DFT results

| Compound | Symmetry | Functional | Density [g/cm³] | Formation energy with respect to competing phases [meV per atom] | Crystal binding energy relative to isolated atoms [eV per atom] | Total DOS at the Fermi energy [per eV per atom] |
|---|---|---|---|---|---|---|
| NaCu3O4 | Pm-3n | r2SCAN | 5.84 | 38 | 3.94 | 0.33 |